- Co2WSi2 (#69): DFT (r2SCAN) unit cell volume 242.3 Å³, number of formula units Z 4
- Ti2BiO (#11): r2SCAN+rVV10 unit cell volume 134.4 Å³, number of atoms in the cell 8, volume per atom 16.80 Å³
- Mg2Cu3Ag (#166): SevenNet-0 (machine-learned potential) unit cell volume (hexagonal axes, Z = 3) 282.7 Å³
- Bi17In6SbO36 (#1): r2SCANh unit cell volume (60 atoms) 990.0 Å³